DFT-PBEsol gives rhenium diboride (P6₃/mmc, no. 194) a cell volume per atom of 8.8 Å3/atom.

DFT-r2SCAN predicts that Cs₂NaVO₄ (cesium sodium vanadium oxide) (P2₁/m, no. 11) has a wavenumber of the highest-lying longitudinal polar phonon of 876 cm⁻¹.

r2SCAN shifted to the HSE06 gap gives orthorhombic yttrium ultraphosphate a long-wavelength refractive index of 1.61, an optical dielectric constant of 2.59, an optical constant n at 589 nm of 1.62, an optical anisotropy Δn in the long-wavelength limit of 0.022, a Δn(589 nm) of 0.023 and an Abbe's number of 80.

optB86b-vdW predicts that NiAs-type SnIr (at 6 GPa) (remark: without LO-TO splitting) has a highest Γ-point phonon frequency of 187 cm⁻¹.

r2SCAN+rVV10 predicts that cobalt(II) thiocyanate (C2/m, no. 12) has a S quadrupolar coupling constant C_Q (absolute value) of 34.7 MHz and a position of the highest-frequency peak in the sulfur NQR spectrum of 17.4 MHz.

DFT-HSE06 predicts that a (112̄0) slab of intermetallic YNi₄ZnSn₂ (R3̄m, no. 166) (4.2 Å film) has an electron work function of 4.23 eV.

DFT-r2SCAN predicts that D024 Pt₃Ti (P6₃/mmc, no. 194) has an optical absorption per unit volume of a small spherical particle in water between 400 and 700 nm of 6.0 μm²/μm³ and an optical absorption per unit volume of a small spherical particle in water between 700 and 1350 nm of 2.4 μm²/μm³.

DFT-r2SCAN predicts that Ba₂LaBiO₆ (barium lanthanum bismuth oxide) (Fm3̄m, no. 225) has a calculated smallest direct gap of 2.959 eV. Experimentally, Ba2LaBiO6 (monoclinic double perovskite, C2/m) has an optical gap of 1.77 eV (powder, diffuse reflectance).

DFT-r2SCAN predicts that intermetallic Gd₂ThMg (P4/mmm, no. 123) has a nearest-neighbour Gd–Mg distance of 3.37 angstrom and a nearest-neighbour Gd–Th distance of 3.51 angstrom.

r2SCAN with spin–orbit coupling gives CrHfN₂ (chromium hafnium nitride) (I4₁/amd, no. 141) a Cr orbital magnetic moment (spin quantization axis along a) of -0.022 Bohr magnetons.

DFT-r2SCAN predicts that Sr₂InGe (strontium indium germanide) (P2₁/m, no. 11) has a ρλ product along the least favorable axis of 115 ×10⁻¹⁶ Ω m².

DFT-r2SCAN gives SnGa₄Sb₂Te (Fmm2, no. 42) (+0.8% biaxial strain in the (001) plane) a cell volume per atom of 29.7 Å3/atom.

DFT-PBEsol predicts that Hg₄Cd₂S₃Se₃ (Cm, no. 8) (-2.4% biaxial strain in the (100) plane) has an E_strained − E_unstrained of 4.454 meV per atom and a mean in-plane normal stress in the tension-positive convention of -1.074 GPa.

DFT-r2SCAN predicts that ordered Ga₀.₇₅Al₀.₂₅N (Amm2, no. 38) (-1.5% uniaxial strain along [001]) has a d_max from Al to its first coordination shell of 1.903 angstrom and an avg. transverse strain ε_T of 0.540 %.

DFT-r2SCAN predicts that Sr₂ErNpN₄ (strontium erbium neptunium nitride) (P2/m, no. 10) has an electron effective mass m* of 0.47 mₑ.

DFT-r2SCAN gives ordered Zr₀.₂Ti₀.₈Ir (P4/mmm, no. 123) an average interband ε₂ between 800 and 2500 nm of 30.

DFT-HSE06 gives Ru on the Hf site (4-fold site) in Hf₃Si₂ (hafnium silicide) (P4/mbm, no. 127) (1 in 24) a mean density of states in a window of roughly ±0.4 eV centred on E_F of 0.465 states/eV per atom.

mBEEF gives intermetallic Fe₃Pd₃Pt₂Ni₂ (Pm, no. 6) a mean density of states in a window of roughly ±0.2 eV centred on E_F of 0.726 states/eV per atom, an electron spin polarization in an energy window around E_F of -53.95 % and a largest atomic spin magnetic moment of 3.253 Bohr magnetons.

r2SCAN+rVV10 predicts that C₉H₆CoN₈O₂ (C2, no. 5) has an electron effective mass for density of states calculations of 15 mₑ, a CB effective density of states at 300 K of 1.5e+21 per cm³, an energy offset of the next same-spin conduction band of 0.29 eV, a hole DOS mass m_dh of 14 mₑ, a 300 K effective density of valence-band states N_V of 1.3e+21 per cm³ and a splitting between the top valence band and the next same-spin band of 0.03 eV.

DFT-r2SCAN predicts that MgPd₂CuH (magnesium palladium copper hydride) (P4/mmm, no. 123) has a λ at the reflectance dip of 620 nm and a dip reflectivity R_dip of 61 %.

DFT-r2SCAN gives intermetallic LiScNiSn (F4̄3m, no. 216) a Pugh ratio (K/G) of 1.38, a longitudinal wave speed c_L of 5.62 km s⁻¹, a v_t of 3.41 km s⁻¹, an average acoustic velocity of 3.77 km s⁻¹, a characteristic Debye temperature Θ of 450 K and a minimum lattice contribution to the thermal conductivity of 1.1 W/mK.

PBEsol+DMFT gives intermetallic Pt₂Pd₂CoNi₃ (C2/m, no. 12) a highest long-lived on-site d-electron moment in the paramagnetic (PM) phase of 1.807 Bohr magnetons and an instantaneous d-shell moment (maximum over sites) of 2.006 Bohr magnetons.

DFT-r2SCAN gives a (101̄0) slab of CoV₃N₄ (cobalt vanadium nitride) (P6₃/mmc, no. 194) a surface formation energy of 2.80 J/m².

r2SCAN+rVV10 predicts that Fm-3m Na2O(110) on Pna21 MgGeN2(010) has a work of separation of 1.34 J/m², a smallest cross-interface atomic separation of 1.81 angstrom and an interface dipole of -2.40 eV.

r2SCAN+rVV10 predicts that CdSrGeCl₆ (P4₂nm, no. 102) has a Cd 4d PDOS per atom integrated over occupied states of 10, a Cd 4d-band center vs. VBM (occupied states) of -7.34 eV, a Ge 4s PDOS per atom integrated over occupied states of 2.0, a Ge 4s-band center vs. VBM (occupied states) of -5.41 eV, a Ge 4p PDOS per atom integrated over occupied states of 1.4 and a Cl 3p PDOS per atom integrated over occupied states of 5.6.

DFT-r2SCAN gives NiAs-type barium monoxide a temperature coefficient of the valence band edge at 300 K (fixed lattice) of 0.24 meV/K, a shift of the valence band top due to zero-point vibrations in a fixed cell of 167 meV and a valence band edge shift at 300 K (fixed lattice) of 195 meV.

r2SCAN+rVV10 with HSE06 band edges gives an Al antisite on the Te site in chalcopyrite copper aluminum telluride (in the growth that favours it most) (remark: further charges may be stable) a formation energy for E_F in the middle of the band gap of 3.51 eV.

DFT-HSE06 predicts that N on the Sb site in MgTa₂Ir₃Sb₃ (magnesium tantalum iridium antimonide) (Cc, no. 9) (site 4a at 0.27 0.42 0.75) has a (-3/-2) triple acceptor level above the valence band of 0.74 eV, a (-3/-2) triple acceptor level below the conduction band of 0.79 eV, a (-4/-3) transition level above the valence band of 1.04 eV and a (-4/-3) transition level below the conduction band of 0.49 eV.

DFT-PBEsol predicts that Y2Sc2SeS3 (Pm) has an enthalpy of formation of -1.96 eV/atom.

DFT-r2SCAN predicts that Ni₆InAs (nickel indium arsenide) (P4/mmm, no. 123) has a slope of ln(magnetic moment) vs. ln(volume) of 5.71 and a B of 190 GPa.

DFT-r2SCAN gives intermetallic Pd₉AuSn₂ (P3̄m1, no. 164) a mean density of states in a window of roughly ±0.4 eV centred on E_F of 0.461 states/eV per atom.

DFT-r2SCAN predicts that In₂Al₂NAsSb₂ (Fmm2, no. 42) has a mean density of states in a window of roughly ±0.2 eV centred on E_F of 0.069 states/eV per atom.